Computed values

With r²SCAN, we obtain for Cu31Ag9 in P1, triclinic a total magnetic moment of 0.00 μB per formula unit.
Calculations on K2HgGeSe4 in I-42m, tetragonal with r²SCAN yield a total magnetic moment of 0.00 μB per formula unit.
With r²SCAN, we obtain for Y3CdN in Pm-3m a total magnetic moment of 0.00 μB per formula unit.
With r2SCAN+rVV10, we obtain for CsLiMn2As2 in P4mm, tetragonal a total magnetic moment of 0.00 μB per formula unit.
With r²SCAN, we obtain for Be2B2O5 in P2_1, monoclinic a total magnetic moment of 0.00 μB per formula unit.
Calculations on NaLaNiWO6 in P21/m with r2SCAN+U yield a total magnetic moment of 0.00 μB per formula unit.
Calculations on GdI3 in C2/m with r2SCAN+rVV10 yield a total magnetic moment of 0.00 μB per formula unit.
Calculations on VSnSe4 in P2/m, monoclinic with PBE+D3(BJ) (remark: another spin order may be lower) yield a total magnetic moment of 0.78 μB per formula unit.
With GGA-PBE, we obtain for CoIr3 in Imm2, orthorhombic a total magnetic moment of 2.71 μB per formula unit.
With LAK, we obtain for Re3Fe3Pt2 in Amm2, orthorhombic (remark: another spin order may be lower) a total magnetic moment of 7.53 μB per formula unit.
With r²SCAN, we obtain for Li12AgTi5Si6O29 in Cm, monoclinic (remark: the magnetic order is undecided) a total magnetic moment of 1.00 μB per formula unit.
Calculations on La2B4O9 in P-1, triclinic with HSE yield a total magnetic moment of 0.00 μB per formula unit.
With r2SCAN+rVV10, we obtain for LuYCl6 in R-3, rhombohedral a total magnetic moment of 0.00 μB per formula unit.
Calculations on cubic CsPbCl3 in Pm-3m with r2SCAN+rVV10 yield a total magnetic moment of 0.00 μB per formula unit.
With GGA-PBE, we obtain for ThOs in Cmcm, orthorhombic a total magnetic moment of 0.00 μB per formula unit.
Calculations on HfCuGeP in P4/nmm with r²SCAN yield a total magnetic moment of 0.00 μB per formula unit.
With r²SCAN, we obtain for BaCa3Cu4N4 in P-42m, tetragonal a total magnetic moment of 0.00 μB per formula unit.
Calculations on Li4Mg3HgAs4 in P-43m, cubic with r²SCAN yield a total magnetic moment of 0.00 μB per formula unit.
With r²SCAN, we obtain for YbCu4Cd in F-43m a total magnetic moment of 0.00 μB per formula unit.
With r²SCAN, we obtain for BiVO4 in Pbcn a total magnetic moment of 0.00 μB per formula unit.
Calculations on MoP2O7 in P-1, triclinic with r2SCAN+U yield a total magnetic moment of 0.00 μB per formula unit.
Calculations on MnRu3Ir2 in P2/m with TASK (remark: another spin order may be lower) yield a total magnetic moment of 2.02 μB per formula unit.
With r²SCAN, we obtain for Y3SiBi2 in Cmcm a total magnetic moment of 0.00 μB per formula unit.
Calculations on YThCo4B4 in P4/mmm, tetragonal with r²SCAN yield a total magnetic moment of 0.00 μB per formula unit.
Calculations on RbBi in P2_12_12_1, orthorhombic with HSE06+D3 yield a total magnetic moment of 0.00 μB per formula unit.
Calculations on WIrRh3Ni3 in P-4m2 with MS-PBEl (remark: another spin order may be lower) yield a total magnetic moment of 2.52 μB per formula unit.
Calculations on CaZnMnO4 in I4mm with GGA-PBEsol yield a total magnetic moment of 0.00 μB per formula unit.
Calculations on LaErCu2Si2 in P-3m1, trigonal with HISS (remark: another spin order may be lower) yield a total magnetic moment of 3.04 μB per formula unit.
Calculations on WMo2MnB4 in Amm2, orthorhombic with r²SCAN yield a total magnetic moment of 2.37 μB per formula unit.
With r²SCAN, we obtain for ThPd5 in C2/m a total magnetic moment of 0.00 μB per formula unit.
With rev-vdW-DF2, we obtain for Si2BrF7 in P1 a total magnetic moment of 0.00 μB per formula unit.
Calculations on Cu4FeS12 in P2/m, monoclinic with GGA-PBE yield a total magnetic moment of 0.00 μB per formula unit.